Calculated properties

Compound  Symmetry  Theory  Result
FeTaO4 (iron orthotantalate)  #119  r²SCAN+rVV10  cell volume 146.4 Å³; number of atoms in the cell 12
Ga2Li2SiGe3O12  #1  MACE-MPA-0 (machine-learned potential)  cell volume V 226.5 Å³; number of formula units Z 1; volume per atom 11.32 Å³